compound  symmetry  theory  distance to the convex hull [meV per atom]  E_coh [eV per atom]  mass per unit volume [g/cm^3]
Rb2Cd3Cl8  C2/m, monoclinic  r²SCAN+rVV10  34  2.95  3.36